## W3TaS2Se4Te2 (P3m1), P3m1 order with 4% unlike pairs
LDA results
remark: doubtful: it includes the strain energy of another functional's geometry
total energy minus that of the P3m1 configuration in which 0% of pairs are unlike: -3.337 meV atom⁻¹